## AlCu$_2$Zn$_6$ in C2/m, No. 12
r²SCAN results
energy above hull: 72 meV/atom
cohesive energy: 2.27 eV/atom
states at Fermi level: 0.27 per eV per atom
unenhanced Sommerfeld coefficient: 5.76 mJ/(mol K²)
density: 7.44 g/cm³

## CaPtY in C2/m, No. 12
r²SCAN results
energy above hull: 62 meV/atom
cohesive energy: 4.82 eV/atom
states at Fermi level: 0.90 per eV per atom
unenhanced Sommerfeld coefficient: 6.36 mJ/(mol K²)
density: 6.14 g/cm³
formation energy with spin-orbit coupling: -0.842 eV/atom

## Fe$_6$PdPt in Cmmm, No. 65
r²SCAN results
energy above hull: 61 meV/atom
cohesive energy: 4.81 eV/atom
states at Fermi level: 0.60 per eV per atom
unenhanced Sommerfeld coefficient: 11.28 mJ/(mol K²)
density: 10.18 g/cm³
formation energy with spin-orbit coupling: -0.090 eV/atom

## Ru$_2$ScV in P4/mmm, No. 123
r²SCAN results
energy above hull: 47 meV/atom
cohesive energy: 5.80 eV/atom
states at Fermi level: 0.42 per eV per atom
unenhanced Sommerfeld coefficient: 3.92 mJ/(mol K²)
density: 8.45 g/cm³

## ScAg3Au in Cm
r²SCAN results
energy above hull: 44 meV/atom
cohesive energy: 3.54 eV/atom
states at Fermi level: 0.33 per eV per atom
unenhanced Sommerfeld coefficient: 3.90 mJ/(mol K²)
density: 10.6 g/cm³
formation energy with spin-orbit coupling: -0.333 eV/atom

## Ba$_2$O$_{12}$Pt$_3$Ru in R$\bar{3}$m, No. 166
r²SCAN results
energy above hull: 62 meV/atom
cohesive energy: 4.67 eV/atom
states at Fermi level: 0.34 per eV per atom
unenhanced Sommerfeld coefficient: 14.4 mJ/(mol K²)
density: 7.69 g/cm³
formation energy with spin-orbit coupling: -1.275 eV/atom

## Sr3PdCu3 in C2/m
r²SCAN results
energy above hull: 51 meV/atom
cohesive energy: 3.21 eV/atom
states at Fermi level: 0.41 per eV per atom
unenhanced Sommerfeld coefficient: 6.79 mJ/(mol K²)
density: 5.16 g/cm³

## Ga$_2$NY$_4$ in I4/mmm, No. 139
r²SCAN results
energy above hull: 83 meV/atom
cohesive energy: 4.79 eV/atom
states at Fermi level: 0.44 per eV per atom
unenhanced Sommerfeld coefficient: 7.21 mJ/(mol K²)
density: 5.18 g/cm³

## CaMnP2 in #129
r²SCAN results
energy above hull: 105 meV/atom
cohesive energy: 3.89 eV/atom
states at Fermi level: 0.12 per eV per atom
unenhanced Sommerfeld coefficient: 1.16 mJ/(mol K²)
density: 3.46 g/cm³

## AgK$_3$ in Fm$\bar{3}$m, No. 225
r²SCAN results
energy above hull: 165 meV/atom
cohesive energy: 1.19 eV/atom
states at Fermi level: 0.41 per eV per atom
unenhanced Sommerfeld coefficient: 3.88 mJ/(mol K²)
density: 2.10 g/cm³

## AsCo$_3$Mg$_2$ in R$\bar{3}$m, No. 166
r²SCAN results
energy above hull: 205 meV/atom
cohesive energy: 3.54 eV/atom
states at Fermi level: 0.44 per eV per atom
unenhanced Sommerfeld coefficient: 6.18 mJ/(mol K²)
density: 6.11 g/cm³

## GdNiAl4Ge2 in #166
r²SCAN results
energy above hull: 0.0 meV/atom
cohesive energy: 4.40 eV/atom
states at Fermi level: 0.17 per eV per atom
unenhanced Sommerfeld coefficient: 3.20 mJ/(mol K²)
density: 5.24 g/cm³

## MnRu$_2$V in Fm$\bar{3}$m, No. 225
r²SCAN results
energy above hull: 0.0 meV/atom
cohesive energy: 5.41 eV/atom
states at Fermi level: 0.62 per eV per atom
unenhanced Sommerfeld coefficient: 5.80 mJ/(mol K²)
density: 9.53 g/cm³

## Hf$_2$Ir$_3$Pt$_3$ in Pmmm, No. 47
r²SCAN results
energy above hull: 17 meV/atom
cohesive energy: 7.38 eV/atom
states at Fermi level: 0.50 per eV per atom
unenhanced Sommerfeld coefficient: 9.36 mJ/(mol K²)
density: 20.17 g/cm³
formation energy with spin-orbit coupling: -0.973 eV/atom

## Ca$_2$Pd$_4$Zn$_3$ in Cmce, No. 64
r²SCAN results
energy above hull: 5 meV/atom
cohesive energy: 3.44 eV/atom
states at Fermi level: 0.31 per eV per atom
unenhanced Sommerfeld coefficient: 6.57 mJ/(mol K²)
density: 7.33 g/cm³

## B$_2$Rh$_3$ in R$\bar{3}$c, No. 167
r²SCAN results
energy above hull: 42 meV/atom
cohesive energy: 6.07 eV/atom
states at Fermi level: 0.39 per eV per atom
unenhanced Sommerfeld coefficient: 4.55 mJ/(mol K²)
density: 9.62 g/cm³

## Pt$_2$S$_6$Te in P$\bar{3}$1m, No. 162
r²SCAN+rVV10 results
energy above hull: 97 meV/atom
cohesive energy: 3.89 eV/atom
states at Fermi level: 0.07 per eV per atom
unenhanced Sommerfeld coefficient: 1.62 mJ/(mol K²)
density: 6.20 g/cm³
formation energy with spin-orbit coupling: -0.197 eV/atom

## Zr6MoIr5 in Cmmm
r²SCAN results
energy above hull: 43 meV/atom
cohesive energy: 7.08 eV/atom
states at Fermi level: 0.55 per eV per atom
unenhanced Sommerfeld coefficient: 15.7 mJ/(mol K²)
density: 12.43 g/cm³
formation energy with spin-orbit coupling: -0.792 eV/atom

## Cl$_6$NY$_4$ in Pbam, No. 55
r²SCAN+rVV10 results
energy above hull: 42 meV/atom
cohesive energy: 5.09 eV/atom
states at Fermi level: 0.25 per eV per atom
unenhanced Sommerfeld coefficient: 6.4 mJ/(mol K²)
density: 3.41 g/cm³

## Co$_2$Hf$_3$Ni in Cmmm, No. 65
r²SCAN results
energy above hull: 61 meV/atom
cohesive energy: 5.91 eV/atom
states at Fermi level: 0.61 per eV per atom
unenhanced Sommerfeld coefficient: 8.64 mJ/(mol K²)
density: 12.41 g/cm³
formation energy with spin-orbit coupling: -0.391 eV/atom

## Mg$_2$Sc in P6/mmm, No. 191
r²SCAN results
energy above hull: 26 meV/atom
cohesive energy: 2.49 eV/atom
states at Fermi level: 0.86 per eV per atom
unenhanced Sommerfeld coefficient: 6.06 mJ/(mol K²)
density: 2.21 g/cm³

## CuPt$_3$Y$_4$ in Pm, No. 6
r²SCAN results
energy above hull: 0.0 meV/atom
cohesive energy: 5.78 eV/atom
states at Fermi level: 0.61 per eV per atom
unenhanced Sommerfeld coefficient: 11.44 mJ/(mol K²)
density: 9.48 g/cm³
formation energy with spin-orbit coupling: -1.079 eV/atom

## S$_4$Sc$_8$Sn in I4/m, No. 87
r²SCAN results
energy above hull: 105 meV/atom
cohesive energy: 5.00 eV/atom
states at Fermi level: 0.42 per eV per atom
unenhanced Sommerfeld coefficient: 12.9 mJ/(mol K²)
density: 3.76 g/cm³
formation energy with spin-orbit coupling: -1.357 eV/atom

## Ag$_2$CuS$_2$ in Immm, No. 71
r²SCAN results
energy above hull: 81 meV/atom
cohesive energy: 3.22 eV/atom
states at Fermi level: 0.35 per eV per atom
unenhanced Sommerfeld coefficient: 4.15 mJ/(mol K²)
density: 5.73 g/cm³